Task: estimate the r²SCAN result for GeIr2Sr in R-3m.
Answer: formation energy per atom -0.32 eV atom⁻¹

Q: What does GGA-PBE give for Tl5Hf2F13 in P2/m?
A: The formation energy per atom is -2.78 eV atom⁻¹.

In experiments on AgI (phase not stated), the formation enthalpy is -61.84 kJ/mol (298 K).
Task: estimate the r²SCAN+D4 result for silver iodide-IV.
Answer: formation energy per atom -0.28 eV atom⁻¹

Task: estimate the r²SCAN+rVV10 result for Bi2F3N in P-4m2.
Answer: formation energy per atom -1.49 eV atom⁻¹

Task: estimate the r²SCAN result for Ag3F8 in P-1.
Answer: formation energy per atom -1.19 eV atom⁻¹

Task: estimate the r²SCAN+rVV10 result for Ba3Cu2Si4 in P-62m.
Answer: formation energy per atom -0.44 eV atom⁻¹

Q: What does GGA-PBE give for Cl6Cs2NaTi in Fm-3m?
A: The formation energy per atom is -1.89 eV atom⁻¹.

Task: estimate the r²SCAN result for LiAlCl4 (lithium tetrachloroaluminate) in Pmn2_1.
Answer: formation energy per atom -1.91 eV atom⁻¹